formula	space group	functional	result
CaF2-type platinum dialuminide	-	EAM (force field)	unit cell volume (12 atoms) 202.7 Å³; volume per atom 16.89 Å³
Rb2Sn4O7	P-3	DFT (r2SCAN)	unit-cell volume (13 atoms) 280.7 Å³